orthorhombic Nb2C (Pbcn)
functional: r2SCAN
cell volume: 168.5 Å³
number of formula units Z: 4

orthorhombic Y7C2Sb3 (Cmmm)
functional: r2SCAN
cell volume (Z = 2): 579.6 Å³

tetragonal Cs2PtH2 (I4/mmm)
functional: HSE06
cell volume: 270.6 Å³
number of atoms in the cell: 10

hexagonal Ca5Bi3 (P63/mcm)
functional: r2SCAN+rVV10
cell volume: 512.6 Å³
number of formula units Z: 2

orthorhombic Ca3Sb4 (Fdd2)
functional: r2SCAN+rVV10
cell volume: 1658 Å³
number of atoms in the cell: 56

tetragonal Y2MgTiN (P4/mmm)
functional: r2SCAN
cell volume: 102.4 Å³
number of atoms in the cell: 5

orthorhombic SrAuSn3 (Cmmm)
functional: r2SCAN
cell volume (20 atoms): 563.8 Å³

tetragonal MoWAl (I4mm)
functional: r2SCAN
cell volume: 92.93 Å³
number of atoms in the cell: 6